Simulation summary

La3AuGa2 (space group P4/mmm, no. 123) | HSE12 | volume of the unit cell (6 atoms) 162.2 Å³
SrCaMg2Co2Ga4 (space group P4/mmm, no. 123) | DFT-PBEsol | unit cell volume 198.4 Å³ | number of atoms in the cell 10 | volume per atom 19.84 Å³
CuCd2GaSe4 (space group I-42m, no. 121) | DFT-r2SCAN | cell volume V 401.9 Å³ | number of formula units Z 2
La6FeBi2 (space group P-62m, no. 189) | vdW-DF2 | unit cell volume (9 atoms) 316.9 Å³
Li2CuVSe2S2 (space group Cmm2, no. 35) | DFT-r2SCAN | volume of the conventional unit cell 397.1 Å³ | number of atoms in the cell 16 | volume per atom 24.82 Å³
tetrataenite (NiFe) | EAM (force field) | volume of the unit cell 22.67 Å³ | number of formula units Z 1
ScTiRu2 (space group P4/mmm, no. 123) | DFT-PBEsol | cell volume 59.92 Å³ | number of atoms in the cell 4
DyCuOSe (space group P4/nmm, no. 129) | r2SCAN+rVV10 | unit cell volume 128.0 Å³ | number of atoms in the cell 8 | volume per atom 16.00 Å³
Ti2Ga (space group P-62m) | HSEsol | volume of the unit cell 95.62 Å³ | number of formula units Z 2
Sr2ZrNbO6 (space group I4/m) | DFT-PBEsol | unit-cell volume 265.4 Å³ | number of formula units Z 2
SnWS4 (space group P-4m2, no. 115) | DFT-r2SCAN | volume of the unit cell 497.1 Å³ | number of atoms in the cell 24
NiAs-type BaO (space group P63/mmc, no. 194) | DFT (LDA) | unit cell volume (Z = 2) 78.37 Å³